Calculated properties

r²SCAN gives Pd2Ga on 3C-SiC(110) an interface energy E_int of 2.01 J/m2. r²SCAN predicts that CaAu5 on AlGaN2(0001) has an interface energy E_int of 0.90 J/m2. r²SCAN gives CoAl on a ZnO(10-10) substrate an interface energy E_int of -0.57 J/m2. r²SCAN gives ZrAg on a GaN(0001) substrate an interface energy E_int of 0.28 J/m2. r²SCAN predicts that HfN on SiGe(001) has an interface energy E_int of 1.18 J/m2. r²SCAN predicts that LaZn4 on GaN(000-1) has an interface energy E_int of 1.24 J/m2. r²SCAN gives La5Si3 on a CdS(10-10) substrate an interface energy E_int of -2.01 J/m2. r²SCAN gives Rh2Si on a Si(110) substrate, with H segregated at the interface an interface energy E_int of 0.23 J/m2. r²SCAN predicts that Au3Zn on ZnO(10-10) has an interface energy E_int of 0.83 J/m2. r²SCAN gives Zr2Si on a Si(001) substrate, with Li segregated at the interface an interface energy E_int of 0.52 J/m2. r²SCAN gives CuGa2 on an InAlAs2(110) substrate an interface energy E_int of 0.64 J/m2. r²SCAN predicts that Ti5Si3 on a CdS(000-1) substrate has an interface energy E_int of -0.54 J/m2. r²SCAN gives Sc on an AlSb(110) substrate an interface energy E_int of -1.19 J/m2. r²SCAN gives RhGa on a 3C-SiC(110) substrate an interface energy E_int of 1.27 J/m2. r²SCAN predicts that Os on a ZnSe(001) substrate has an interface energy E_int of 2.36 J/m2. r²SCAN gives Ti4P3 on 3C-SiC(001) an interface energy E_int of 2.45 J/m2.